DFT results

uvarovite (Ca3Cr2Si3O12) / r²SCAN / unit-cell volume 1730 Å³ / number of formula units Z 8
Mg6Pd3Sn (space group Cmmm) / r²SCAN / unit-cell volume (40 atoms) 772.4 Å³
double perovskite tricalcium tungstate / r2SCAN+rVV10 / unit-cell volume (20 atoms) 254.0 Å³
BaCu2O4 (space group Fmmm) / r2SCAN+U / unit-cell volume 438.2 Å³ / number of atoms in the cell 28 / volume per atom 15.65 Å³
Sm3Ga4 (space group Immm) / r²SCAN / unit-cell volume (14 atoms) 333.6 Å³
Zn5Pb (space group R32) / HSE / unit-cell volume (hexagonal axes, Z = 3) 345.9 Å³ / volume per atom 19.22 Å³
HfZr2Si (space group P4_2/n) / r²SCAN / unit-cell volume (Z = 8) 652.5 Å³ / volume per atom 20.39 Å³
Sr2ScV2O9 (space group P2_1/m) / r²SCAN / unit-cell volume 389.2 Å³ / number of formula units Z 2
α-gallium oxide / r2SCAN+U / unit-cell volume (hexagonal axes, 30 atoms) 289.2 Å³
sodium hexafluoroferrate (Na3FeF6) (space group P2_1/c) / GGA-PBE / unit-cell volume 263.4 Å³ / number of atoms in the cell 20
Sn5CdSe6 (space group C2/m) / PET-MAD-S 1.6 (machine-learned potential) / unit-cell volume (Z = 2) 641.7 Å³
Ir (space group Cmcm) / HSE / unit-cell volume 56.11 Å³ / number of atoms in the cell 4 / volume per atom 14.03 Å³